First-principles data

r²SCAN run on MgHfRhPt [#216] (remark: elastically unstable) finished: theoretical density = 12.7 g/cm3
r²SCAN run on RbNaCoMnSe3 [#2] finished: theoretical density = 4.11 g/cm3, signed distance to the hull of all other phases (positive above) = 39 meV/atom, energy of cohesion = 3.44 eV/atom, electronic density of states at the Fermi level N(EF) = 0.14 per eV per atom
r²SCAN run on ZrRhPdPt [#47] finished: theoretical density = 13.05 g/cm3, average nearest-neighbor distance = 2.793 Å, a-axis length = 3.939 Å, b lattice parameter = 3.962 Å, unit-cell parameter c = 4.042 Å, average Pt-site bond length (12 nearest neighbors) = 2.815 Å
GGA-PBEsol run on Co8InSiAl6 [Fmmm] finished: theoretical density = 6.949 g/cm3, average nearest-neighbor distance = 2.438 Å, a-axis length = 5.785 Å, b lattice parameter = 8.035 Å, unit-cell parameter c = 15.96 Å, average Si-site bond length (8 nearest neighbors) = 2.447 Å
a learned potential run on amorphous SiO2–Al2O3 (71.8 mol% SiO2, 28.2 mol% Al2O3) finished: mass per unit volume = 2.432 g/cm3, atomic density = 72.596 atoms/nm³, average cation CN = 4.110
r²SCAN run on IrCuZn4 [#123] finished: theoretical density = 8.876 g/cm3, average nearest-neighbor distance = 2.500 Å, a-axis length = 4.073 Å, unit-cell parameter c = 5.835 Å, average Zn-site bond length (4 nearest neighbors) = 2.505 Å
r²SCAN run on Fe6SiB2 [#71] finished: theoretical density = 7.11 g/cm3, signed distance to the hull of all other phases (positive above) = 73 meV/atom, energy of cohesion = 5.19 eV/atom, electronic density of states at the Fermi level N(EF) = 0.62 per eV per atom
r²SCAN run on WNi2P4 [#187] finished: theoretical density = 7.24 g/cm3, signed distance to the hull of all other phases (positive above) = 118 meV/atom, energy of cohesion = 4.76 eV/atom, electronic density of states at the Fermi level N(EF) = 0.48 per eV per atom
r2SCAN+rVV10 run on ZrOSe [R-3m] finished: theoretical density = 5.73 g/cm3, signed distance to the hull of all other phases (positive above) = 55 meV/atom, energy of cohesion = 6.47 eV/atom
r²SCAN run on GaGeP [#156] finished: theoretical density = 4.54 g/cm3, signed distance to the hull of all other phases (positive above) = 38 meV/atom, energy of cohesion = 3.68 eV/atom
r²SCAN run on Li4Au2InSn [#123] finished: theoretical density = 8.30 g/cm3, signed distance to the hull of all other phases (positive above) = 99 meV/atom, energy of cohesion = 2.79 eV/atom, electronic density of states at the Fermi level N(EF) = 0.28 per eV per atom
r2SCAN+rVV10 run on CdSnN2 [#33] finished: theoretical density = 6.96 g/cm3, signed distance to the hull of all other phases (positive above) = 73 meV/atom, energy of cohesion = 3.55 eV/atom
r²SCAN run on ordered Ga0.25Al0.75P [#215] finished: theoretical density = 2.78 g/cm3, signed distance to the hull of all other phases (positive above) = 3 meV/atom, energy of cohesion = 4.08 eV/atom
r²SCAN run on Li2Gd4Bi8O19 [#5] finished: theoretical density = 7.63 g/cm3, signed distance to the hull of all other phases (positive above) = 63 meV/atom, energy of cohesion = 4.84 eV/atom
r2SCAN+rVV10 run on HfBeAs [#187] finished: theoretical density = 9.96 g/cm3, signed distance to the hull of all other phases (positive above) = 369 meV/atom, energy of cohesion = 4.98 eV/atom, electronic density of states at the Fermi level N(EF) = 0.56 per eV per atom
HSE run on Fr2K3Cl5 [#12] finished: theoretical density = 3.222 g/cm3, average nearest-neighbor distance = 3.179 Å, a-axis length = 16.69 Å, b lattice parameter = 4.720 Å, unit-cell parameter c = 11.95 Å, cell angle beta (conventional cell) = 125.8 °